Computed values

Ho2Sn2O7 in Fd-3m
functional: r2SCAN meta-GGA
conduction-band effective mass: 0.36 m_e

trigonal Y3Zn2Ga in P-3m1, trigonal, biaxial ε∥ = +0.8%, (0001) plane
functional: AM05
calculated energy band gap: 0.00 eV